r²SCAN+U run on Ba2La3Cr3Ti2O15 in Cmmm finished: ρ = 6.49 g cm⁻³
r²SCAN+rVV10 run on Si0.7Sr0.21Al0.09O0.681N0.709 glass (remark: a learned potential made the glass) finished: mass density = 3.227 g cm⁻³, E = 118.867 GPa, average cation coordination number = 4.627, mean nearest-neighbour bond distance = 2.024 Å, formation energy per atom = -2.072 eV per atom